Computed values

1. Fd-3m MgSc2S4(110) on Fd-3m Si(110): r2SCAN+rVV10 with HSE06 band edges valence band offset (film relative to the substrate) -1.87 eV, conduction band offset (film relative to the substrate) -0.377 eV
2. trigonal CaMg$_2$Sb$_2$ (0001) on a tetragonal CdSiAs$_2$ (110) substrate: r2SCAN+rVV10 with HSE06 band edges valence band offset (film relative to the substrate) 0.24 eV, conduction band offset (film relative to the substrate) -0.04 eV
3. Fm-3m CeO2(111) on P-3m1 Ge2Sb2Te5(0001): r2SCAN+rVV10 with HSE06 band edges valence band offset (film relative to the substrate) -2.76 eV, conduction band offset (film relative to the substrate) 0.38 eV
4. P-3m1 Ge2Sb2Te5(0001) on Pca21 HfO2(100): r2SCAN+rVV10 with HSE06 band edges valence band offset (film relative to the substrate) 3.78 eV, conduction band offset (film relative to the substrate) -1.93 eV